First-principles data

We ran r²SCAN+U on rhombohedral YKO2 (No. 166) and found that its net spin moment is 0.0 μB per atom.